Computed values

DFT (r2SCAN) gives Zr2FePdBi2 in I-42d (at 300 K) a frequency at 50% cumulative lattice thermal conductivity for 100 nm grains of 59 1/cm and a frequency at 90% cumulative lattice thermal conductivity for 100 nm grains of 110 1/cm.

DFT (r2SCAN) gives the Y3Si5–ZnSe(110) interface an interfacial energy of -0.51 J/m².